Simulation summary

| compound | space group | functional | remark | result |
|---|---|---|---|---|
| Hf4NiSi4 | C2/m | r2SCAN | - | cell volume V 580.0 Å³; number of formula units Z 4 |
| rhombohedral ZnSnH6 | R-3 | PET-MAD-S 1.6 (machine-learned potential) | doubtful | unit cell volume (hexagonal axes) 283.7 Å³; number of atoms in the cell 24 |
| orthorhombic Sc2TaMn2 | Cmmm | HSE06 | doubtful: it relaxed to a cell whose proportions differ from the given one's by over 8% | unit cell volume (10 atoms) 208.4 Å³ |
| orthorhombic LaSiH | Cmcm | r2SCAN+rVV10 | - | cell volume V 214.7 Å³; number of atoms in the cell 12 |
| tetragonal Mg3WPd12 | P4/mmm | r2SCAN | - | cell volume 242.3 Å³; number of atoms in the cell 16; volume per atom 15.15 Å³ |
| trigonal TiMn2O6 | P-31m | SevenNet-0 (machine-learned potential) | not the ground state | unit cell volume (9 atoms) 89.18 Å³; volume per atom 9.909 Å³ |
| orthorhombic Mg5Cu3 | Cmmm | PBEsol | - | unit-cell volume (16 atoms) 265.5 Å³ |
| rhombohedral IrCu5 | R32 | r2SCAN | - | unit cell volume (hexagonal axes) 217.4 Å³; number of formula units Z 3 |
| tetragonal FeRhPdMn | I-4m2 | PBEsol | - | volume of the conventional unit cell 105.5 Å³; number of formula units Z 2 |
| cubic TiSi | Fm-3m | SCAN | - | unit-cell volume (Z = 4) 130.8 Å³ |
| cubic Sc4Ir3RhPt4Zn4 | P-43m | SCAN+rVV10 | - | conventional cell volume (16 atoms) 237.6 Å³ |
| PbSi5C6 | P31m | PBE | - | volume of the unit cell 138.7 Å³; number of atoms in the cell 12; volume per atom 11.56 Å³ |
| tetragonal Hf2Pt2Co2ZnGa | P-4m2 | r2SCAN | doubtful | cell volume V (8 atoms) 121.3 Å³ |
| triclinic La5Fe3O12 | P1 | PBE | - | unit cell volume 281.8 Å³; number of atoms in the cell 20; volume per atom 14.09 Å³ |
| orthorhombic NbNi3 | Pmmn | r2SCAN | - | unit cell volume (Z = 2) 96.43 Å³ |
| cubic BaF2 | Fm-3m | r2SCAN+rVV10 | - | unit cell volume 234.1 Å³; number of atoms in the cell 12 |
| tetragonal Na2Li4MnO5 | I4mm | PBE+U | - | cell volume V (24 atoms) 262.8 Å³ |
| KNa2PO4 | P21/m | r2SCAN+rVV10 | - | unit cell volume (16 atoms) 217.6 Å³ |
| tetragonal IrPtPd4Au2 | I4/mmm | PET-OMat-S (machine-learned potential) | - | cell volume (16 atoms) 253.2 Å³ |
| trigonal Cm2SnI2 | P-3m1 | r2SCAN+rVV10 | - | cell volume V (5 atoms) 184.6 Å³; volume per atom 36.92 Å³ |
| tetragonal Ca2FePt4Ge3 | P-4m2 | r2SCAN | - | unit cell volume (Z = 1) 183.6 Å³; volume per atom 18.36 Å³ |
| tetragonal K3RhO4 | I4/mmm | r2SCAN | - | cell volume (16 atoms) 277.9 Å³; volume per atom 17.37 Å³ |
| orthorhombic MgCd3SeTe3 | Amm2 | PBEsol | - | volume of the conventional unit cell 518.8 Å³; number of formula units Z 2; volume per atom 32.42 Å³ |
| trigonal Ca3Zn3S5Se | P3m1 | PET-OMAD-S (machine-learned potential) | - | conventional cell volume (Z = 1) 297.5 Å³; volume per atom 24.79 Å³ |